Simulation summary

Within r2SCAN+rVV10, ordered MoS0.5Se1.5 (Cm) (pressure: 0.5 GPa) is found to have a distance from Se to its farthest first-shell neighbor of 2.639 Å and a relative volume change of -1.574 %.
Within DFT (r2SCAN), CsCuSe (Cmcm) (ε_[100] = +1.2%, uniaxial) is found to have a distance from Se to its farthest first-shell neighbor of 2.268 Å and an average Poisson strain of -0.294 %.